Computed values

[r²SCAN] Mg5Y (Cmmm, #65): cell volume per atom = 24.4 Å^3/atom
[r²SCAN+rVV10] C3H6N8Na2O4 (P-1, #2): Pugh's ratio B/G = 2.85, longitudinal sound velocity = 4.65 km s⁻¹, transverse elastic wave velocity v_t = 2.27 km s⁻¹, average elastic wave velocity v_m = 2.55 km s⁻¹, Θ_D = 350 K, minimum lattice thermal conductivity = 1.1 W m⁻¹ K⁻¹
[r²SCAN+rVV10] magnesium sulfide (P6_3/m, #176): electron eff. mass (ab plane) = 0.35 m_e, electron mass parallel to the c-axis = 0.34 m_e
[WC] Mg2ScSn (P4/mmm, #123): lowest optical phonon frequency at Γ (imaginary shown as negative) = 144.7 cm-1
[r²SCAN] GaIrRuZn (F-43m, #216): plasma frequency = 6.92 eV, rms Fermi velocity ⟨v_F²⟩^(1/2) = 5.17 ×10⁵ m/s, resistivity–mean free path product (ρλ) = 6.39 ×10⁻¹⁶ Ω m², transport spin polarisation = 0.0 %
[r²SCAN's bands fitted to HSE06's (with spin-orbit coupling)] GePtTe (Pca2_1, #29), temperature: 300, bands: hse06, doping: 19: signed HSE06+SOC energy gap of the underlying bands (negative = overlap) = 0.32 eV
[r²SCAN] Nb2RhTa (Ama2, #40): reflectance trough wavelength = 600 nm, dip reflectance = 64 %
[r²SCAN] Ba2Rh4Sn3Sb (P-4m2): electronic density of states at the Fermi level N(E_F) = 0.62 per eV per atom
[r²SCAN] AlBaF6In (P3m1, #156): upper limit of the energy barrier to polarisation reversal = 345 meV/atom, upper limit on the depth of the polar energy well = 94.1 meV/atom, upper bound on the ideal switching field = 103 MV/cm, energy of the nonpolar reference structure relative to the polar phase = 345 meV/atom
[r²SCAN] B6CdO18Pb8 (R-3, #148): electron band mass = 2.30 m_e
[HSE06] potassium triniobate (Cmcm, #63), missing O atom (VO), Wyck. 8f, x/a = 0, y/b = 0.3, z/c = 0.59 (remark: further charges may be stable): transition level ε(0/+2) measured from the VBM = 3.77 eV, transition level ε(0/+2) measured down from the CBM = 0.35 eV
[r²SCAN] DyLiSe2 (R-3m, #166): rms vibrational amplitude of lithium along a single axis at T = 0 K = 0.120 Å, rms vibrational amplitude of dysprosium along a single axis at T = 0 K = 0.036 Å, rms vibrational amplitude of selenium along a single axis at T = 0 K = 0.043 Å
[r²SCAN+rVV10] C16H22La2O14P4 (P-1, #2): elastic constant C24 = -4.4 GPa, elastic constant C25 = 0.5 GPa, elastic constant C26 = -8.7 GPa, elastic constant C34 = -10.1 GPa, elastic constant C35 = -11.3 GPa, elastic constant C36 = -2.7 GPa
[r²SCAN+rVV10] Cs3IF2 (Immm): DOS effective mass m_d* of the conduction band = 0.41 m_e, conduction-band effective DOS at room temperature = 6.7e+18 per cm³, spacing of the two lowest CBs = 0.62 eV, hole effective mass m_h* = 2.4 m_e, DOS effective mass m*_DOS (holes) = 4.5 m_e, VB effective density of states at room temperature = 2.4e+20 per cm³
[r²SCAN] La2Pt4ScSn3 (P-4m2, #115): color coordinate L* = 72, a* (CIELAB colour) = 2, b* coordinate in CIELAB colour space = 6, chroma (C*_ab) = 7
[r²SCAN+U+rVV10] Br4F2K2Mo (Fmmm, #69): electron band mass = 5.00 m_e